PBEsol+U predicts that In2MnZnF6 [Fm-3m] (-1% uniaxial strain along [110]) has a magnetic moment of 0.50 μB/atom.

PBEsol gives Hf4CN3 [R-3m] a magnetic moment of 0.00 μB/atom.